Fm-3m BaSe(100) on P21 HfZrO4(001) [ferroelectric hafnia (100)]
functional: r2SCAN+rVV10
work of separation: 0.851 J m-2
minimum atom–atom distance between film and substrate: 2.56 Å
interface dipole (ID): -1.53 eV

CdInSbTe [R3m, no. 160]
functional: r2SCAN+rVV10
lattice contribution to the thermal conductivity at 300 K, maximized over direction (Boltzmann equation, r2SCAN functional): 5.47 W/(m·K)

LiPbVO4 [P21/m, no. 11]
functional: hybrid DFT (HSE06)
calculated Eg (monolayer): 4.83 eV

Cs3Pb2I2Br5 [I4/mmm, no. 139]
functional: r2SCAN+rVV10
shortest Pb–Br distance: 2.94 Å
shortest Pb–I distance: 3.16 Å
shortest Cs–I distance: 3.79 Å
shortest Cs–Br distance: 3.85 Å

La2Zr2O7 (110)/BeSe (110) heterojunction
functional: r2SCAN+rVV10 with HSE06 band edges
valence-band offset (La2Zr2O7 minus BeSe): -1.89 eV
conduction-band offset (La2Zr2O7 minus BeSe): 0.32 eV

AuZn5 [Cm, no. 8]
functional: DFT (r2SCAN)
ρλ product along the least favorable axis: 12.1 ×10⁻¹⁶ Ω m²

Ba2Au6GaSi2 [R-3m, no. 166]
functional: DFT (r2SCAN)
energy width ΔE of the hyperbolic window: 0.00 eV
average interband contribution to Im(ε) in the 800–2500 nm range: 32

Al2GeSe [I-42d, no. 122], Ge-on-Se antisite defect (GeSe)
functional: r2SCAN with HSE06 band edges
remark: further charges may be stable
unpaired electron number in the q = -1 state: 1
unpaired electron number in the q = -2 state: 0.00

Ba2AsSe3Br [Pnma], Nd on Ba's site, site 4c at 0.16 0.25 0.69
functional: r2SCAN+rVV10 with HSE06 band edges
remark: further charges may be stable; 4f levels left out
(-/+) CTL above the VBM: 1.94 eV
(-/+) CTL below the CBM: 0.66 eV

Mg3Zn16AlO(OH)20F19 [P1, no. 1], (0 1 1) surface plane
functional: DFT (r2SCAN)
γ_surf: 0.74 J m-2

SmMnSi2 [Cmcm, no. 63], (1 5 0) surface plane, outermost layer Mn, subsurface 2 Si
functional: DFT (r2SCAN)
workfunction: 3.81 eV

BaMn2Al9 [P6/mmm, no. 191]
functional: DFT (r2SCAN)
σ_abs/V for a small spherical nanoparticle in water at λ = 400–700 nm: 12 μm²/μm³
σ_abs/V for a small spherical nanoparticle in water at λ = 700–1350 nm: 4.7 μm²/μm³

Y3Mg3Au2Al [P-62m, no. 189]
functional: DFT (r2SCAN)
energy width ΔE of the hyperbolic window: 0.00 eV
average interband contribution to Im(ε) in the 800–2500 nm range: 35

RbHg3F9 [P6/mmm, no. 191]
functional: hybrid DFT (HSE06)
calculated band gap with SOC: 0.00 eV

In2O3–WO3–SnO2–ZnO glass (32.5 mol% In2O3, 25.2 mol% WO3, 23.8 mol% SnO2, 18.5 mol% ZnO)
functional: r2SCAN+rVV10
remark: a learned potential made the glass; this method failed its lab check; its conductivities tend to be low
harmonic (Allen-Feldman) thermal conductivity at 100 K: 0.402 W/(m·K)
harmonic (Allen-Feldman) thermal conductivity at 150 K: 0.520 W/(m·K)
harmonic (Allen-Feldman) thermal conductivity at 200 K: 0.600 W/(m·K)
harmonic (Allen-Feldman) thermal conductivity at 250 K: 0.656 W/(m·K)
harmonic (Allen-Feldman) thermal conductivity at 400 K: 0.744 W/(m·K)
harmonic (Allen-Feldman) thermal conductivity at 500 K: 0.771 W/(m·K)

KV(HPO3)2 [Cmc21], at 300 K
functional: r2SCAN+U
lattice contribution to the thermal conductivity: 1.8 W/(m·K)
kL (no isotope scattering): 1.8 W/(m·K)
lattice thermal conductivity at a crystallite size of 100 nm: 1.7 W/(m·K)
phonon thermal diffusivity: 0.89 mm²/s
CV/V: 2.00 MJ/(m³ K)